First-principles data

| crystal | symmetry | method | remark | result |
|---|---|---|---|---|
| AlSb | F-43m | DFT-PBEsol | - | unit-cell volume 234.7 Å³; number of formula units Z 4 |
| AlMo4S8 | F-43m | DFT-PBEsol | - | unit cell volume 902.0 Å³; number of atoms in the cell 52 |
| Ba2Mg6Si3 | P-62m | DFT-PBEsol | - | cell volume 277.3 Å³; number of atoms in the cell 11 |
| CuGaMg2Sr | I4mm | PET-OMAD-S (machine-learned potential) | - | unit-cell volume (10 atoms) 226.3 Å³ |
| SrCaPd2O6 | Amm2 | SevenNet-0+D3(BJ) (machine-learned potential) | doubtful: it relaxed to a cell whose proportions differ from the given one's by over 8% | volume of the unit cell (20 atoms) 236.1 Å³ |
| GeYZn2 | P4/mmm | DFT-PBEsol | - | unit-cell volume 72.28 Å³; number of formula units Z 1 |
| Ag2CoSn | Pm | DFT-PBE | - | cell volume V (8 atoms) 139.1 Å³ |
| C3NbW2 | Immm | PET-OMAD-S (machine-learned potential) | - | conventional cell volume (Z = 2) 126.2 Å³ |
| A15 GeMo3 | - | DFT-PBEsol | - | volume of the conventional unit cell (8 atoms) 117.8 Å³ |
| Br4Cl2Cs2PbSn | I4/mmm | DFT-r2SCAN | - | cell volume V (20 atoms) 778.3 Å³; volume per atom 38.91 Å³ |
| Mo3N5W2 | P-6m2 | DFT-PBEsol | - | conventional cell volume 99.72 Å³; number of atoms in the cell 10 |
| La3Pt4Zn7 | Immm | DFT-r2SCAN | - | volume of the conventional unit cell 537.6 Å³; number of atoms in the cell 28 |
| Mg3P2 | P42/nmc | DFT-r2SCAN | - | cell volume V (Z = 8) 870.8 Å³; volume per atom 21.77 Å³ |
| AgInS2 | R3m | DFT-PBEsol | - | volume of the unit cell (hexagonal axes) 288.8 Å³; number of formula units Z 3 |
| Be2Pt3Te2 | R-3m | rev-vdW-DF2 | - | volume of the conventional unit cell (hexagonal axes) 361.0 Å³; number of formula units Z 3; volume per atom 17.19 Å³ |
| LaMn3AlN4 | I41/a | DFT-r2SCAN | - | unit-cell volume 1755 Å³; number of formula units Z 16 |
| Cu2As | P4/nmm | DFT (LDA) | - | cell volume 80.89 Å³; number of formula units Z 2; volume per atom 13.48 Å³ |
| CNTi2 | I41/amd | DFT-PBEsol | - | unit cell volume (16 atoms) 153.2 Å³; volume per atom 9.577 Å³ |
| CaGeRh3Sn | P-6m2 | DFT-PBEsol | - | cell volume (Z = 1) 108.8 Å³ |
| Cu2CoIrS4 | Pm | DFT-r2SCAN | - | cell volume V (Z = 1) 137.9 Å³ |
| AgTe2Y | P-421m | DFT-r2SCAN | - | conventional cell volume (Z = 2) 239.3 Å³ |
| As2BaGe2 | P42mc | DFT-HSE06 | - | volume of the conventional unit cell 534.6 Å³; number of formula units Z 4; volume per atom 26.73 Å³ |
| K2VMnH6 | Fm-3m | r2SCAN+rVV10 | - | volume of the unit cell 476.0 Å³; number of formula units Z 4 |
| CuLaS2 | Pnma | SevenNet-l3i5 (machine-learned potential) | - | unit cell volume (Z = 4) 376.2 Å³ |
| Ba3O9Sn2Zr | P4/mmm | PET-OMat-S+D3(BJ) (machine-learned potential) | - | unit cell volume 219.0 Å³; number of atoms in the cell 15 |
| TiMo | Pm-3m | DFT-r2SCAN | - | unit-cell volume 31.34 Å³; number of atoms in the cell 2 |
| Lu6MoSb2 | P-62m | DFT-PBE | - | unit-cell volume 236.4 Å³; number of atoms in the cell 9 |
| CoO6PdSr | P-31m | DFT-r2SCAN | - | cell volume (18 atoms) 235.1 Å³ |
| NaNb3O8 | C2/c | DFT-r2SCAN | - | conventional cell volume (48 atoms) 587.0 Å³ |
| MnNi2 | Cmcm | MEAM (force field) | not the ground state | unit-cell volume (Z = 4) 137.6 Å³ |
| Cd2HgMg2S5 | Imm2 | DFT-PBEsol | - | cell volume (20 atoms) 478.1 Å³ |
| Au4CsTh | R3m | DFT-r2SCAN | - | unit cell volume (hexagonal axes) 551.9 Å³; number of atoms in the cell 18; volume per atom 30.66 Å³ |